{"formula": "Fr2AmO2F4", "sg": "C2/m", "xc": "r²SCAN", "VB effective density of states at 300 K [cm^-3]": 1.3e+21, "valence-band separation Ev1 − Ev2 within the VBM spin channel [eV]": 0.09, "absolute energy difference between the majority- and minority-spin VBMs [eV]": 0.56}
{"formula": "triclinic Li3V2O2(PO4)2", "sg": "P-1", "xc": "r2SCAN+U", "VB effective density of states at 300 K [cm^-3]": 1.7e+20, "valence-band separation Ev1 − Ev2 within the VBM spin channel [eV]": 0.22, "absolute energy difference between the majority- and minority-spin VBMs [eV]": 2.16}
{"formula": "monoclinic WP3O9", "sg": "Cc", "xc": "r2SCAN+U", "VB effective density of states at 300 K [cm^-3]": 2.5e+20, "valence-band separation Ev1 − Ev2 within the VBM spin channel [eV]": 0.00, "absolute energy difference between the majority- and minority-spin VBMs [eV]": 2.68}
{"formula": "cubic Cs2KZrCl6", "sg": "Fm-3m", "xc": "r2SCAN+rVV10", "VB effective density of states at 300 K [cm^-3]": 8e+20}
{"formula": "rhombohedral CaCoF6", "sg": "R-3", "xc": "r2SCAN+U", "VB effective density of states at 300 K [cm^-3]": 7.3e+20, "valence-band separation Ev1 − Ev2 within the VBM spin channel [eV]": 0.06, "absolute energy difference between the majority- and minority-spin VBMs [eV]": 0.39}
{"formula": "monoclinic Ba2Yb(BO3)2Cl", "sg": "P2_1/m", "xc": "r²SCAN", "VB effective density of states at 300 K [cm^-3]": 2.1e+20, "valence-band separation Ev1 − Ev2 within the VBM spin channel [eV]": 0.00, "absolute energy difference between the majority- and minority-spin VBMs [eV]": 0.23}
{"formula": "monoclinic Rb2SrUS4", "sg": "P2/m", "xc": "r2SCAN+rVV10", "VB effective density of states at 300 K [cm^-3]": 1.3e+20, "valence-band separation Ev1 − Ev2 within the VBM spin channel [eV]": 0.31, "absolute energy difference between the majority- and minority-spin VBMs [eV]": 1.45}
{"formula": "monoclinic NbP3O9", "sg": "Cc", "xc": "r²SCAN", "VB effective density of states at 300 K [cm^-3]": 2.4e+20, "valence-band separation Ev1 − Ev2 within the VBM spin channel [eV]": 0.00}
{"formula": "orthorhombic NaEuPO4", "sg": "Cmcm", "xc": "r²SCAN", "VB effective density of states at 300 K [cm^-3]": 1.3e+21, "valence-band separation Ev1 − Ev2 within the VBM spin channel [eV]": 0.00}
{"formula": "orthorhombic VSbSe3", "sg": "Pnma", "xc": "r2SCAN+rVV10", "VB effective density of states at 300 K [cm^-3]": 1.2e+19, "valence-band separation Ev1 − Ev2 within the VBM spin channel [eV]": 0.09, "absolute energy difference between the majority- and minority-spin VBMs [eV]": 0.39}
{"formula": "trigonal CrVWO6", "sg": "P-31c", "xc": "r2SCAN+U", "VB effective density of states at 300 K [cm^-3]": 3.6e+20, "valence-band separation Ev1 − Ev2 within the VBM spin channel [eV]": 0.00, "absolute energy difference between the majority- and minority-spin VBMs [eV]": 1.72}
{"formula": "monoclinic TlPuV2O8", "sg": "C2/m", "xc": "r²SCAN", "VB effective density of states at 300 K [cm^-3]": 2e+20, "valence-band separation Ev1 − Ev2 within the VBM spin channel [eV]": 0.07, "absolute energy difference between the majority- and minority-spin VBMs [eV]": 0.59}